Calculated properties

MnGeO3 (space group R3c) was studied in r2SCAN+U, where its cell volume (hexagonal axes, Z = 6) equals 297.3 Å³ and its volume per atom equals 9.910 Å³.
Within r2SCAN+rVV10, rock-salt YN (space group Fm-3m) is found to have a cell volume of 116.6 Å³, a number of atoms in the cell of 8 and a volume per atom of 14.57 Å³.
Within r2SCAN meta-GGA, FeGa₂Al (space group #113) is found to have a cell volume of 1234 Å³, a number of formula units Z of 20 and a volume per atom of 15.42 Å³.
copper cadmium tin selenide (Cu₂CdSnSe₄) (space group #25) was studied in PET-MAD-S 1.6 (machine-learned potential), where its cell volume (Z = 1) equals 197.6 Å³.
PbTiS₃ (space group #99) was studied in DFT (PBEsol), where its cell volume (5 atoms) equals 114.5 Å³.
NaSr₂Fe₂N₃ (space group #15) was studied in DFT (PBEsol), where its cell volume (32 atoms) equals 498.2 Å³ and its volume per atom equals 15.57 Å³.
Within r2SCAN meta-GGA, NaLi₂AuI₄ (space group #121) is found to have a cell volume (Z = 2) of 571.2 Å³ and a volume per atom of 35.70 Å³.
Within MACE-MPA-0 (machine-learned potential), Pb₃MgS₄ (space group #65) is found to have a cell volume (16 atoms) of 400.3 Å³ and a volume per atom of 25.02 Å³.
GeBi₂SeTe₃ (space group #160) was studied in vdW-DF, where its cell volume (hexagonal axes) equals 756.6 Å³ and its number of atoms in the cell equals 21.
C12H8Cl2N2 (space group P21/c) was studied in r2SCAN+rVV10, where its cell volume equals 522.7 Å³, its number of formula units Z equals 2 and its volume per atom equals 10.89 Å³.
VPt7 (space group Fm-3m) was studied in CHGNet 0.3.0 (machine-learned potential), where its cell volume equals 489.6 Å³ and its number of atoms in the cell equals 32.
Within HSE06 hybrid DFT, Ge2BiInTe5 (space group Cm) is found to have a cell volume of 586.0 Å³, a number of formula units Z of 2 and a volume per atom of 32.56 Å³.
Sc₄IrCu₃ (space group #123) was studied in DFT (PBEsol), where its cell volume (Z = 1) equals 131.5 Å³ and its volume per atom equals 16.44 Å³.
KVO2(SeO3) (space group P21) was studied in r2SCAN meta-GGA, where its cell volume (16 atoms) equals 289.4 Å³ and its volume per atom equals 18.09 Å³.
Within rSCAN, HfAgZn2 (space group F-43m) is found to have a cell volume of 263.8 Å³ and a number of atoms in the cell of 16.
Within PET-MAD-S 1.6 (machine-learned potential), ordered LaHf₀.₅Zr₀.₅Pt (space group #72) is found to have a cell volume (24 atoms) of 613.0 Å³ and a volume per atom of 25.54 Å³.
Hf₃Ni₂RhAl₃ (space group #189) was studied in r2SCAN meta-GGA, where its cell volume (9 atoms) equals 143.8 Å³ and its volume per atom equals 15.98 Å³.
Ba₄SiAs₄ (space group #218) was studied in r2SCAN+rVV10, where its cell volume (72 atoms) equals 2366 Å³ and its volume per atom equals 32.86 Å³.
SrNiZnGe₂ (space group #22) was studied in DFT-LDA, where its cell volume (20 atoms) equals 352.8 Å³ and its volume per atom equals 17.64 Å³.
Within r2SCAN meta-GGA, Na₂InBiI₆ (space group #146) is found to have a cell volume (hexagonal axes) of 1257 Å³ and a number of formula units Z of 3.
Within r2SCAN+rVV10, BaGaF₅ (space group #19) is found to have a cell volume (28 atoms) of 379.4 Å³ and a volume per atom of 13.55 Å³.
Within PET-OMat-S (machine-learned potential), V2SiGe (space group Pmc21) is found to have a cell volume of 111.4 Å³, a number of formula units Z of 2 and a volume per atom of 13.92 Å³.
C1b MnPtSb was studied in r2SCAN meta-GGA, where its cell volume equals 239.8 Å³ and its number of formula units Z equals 4.
Within WC, MgMn₄O₈ (space group #166) is found to have a cell volume (hexagonal axes) of 405.8 Å³, a number of formula units Z of 3 and a volume per atom of 10.41 Å³.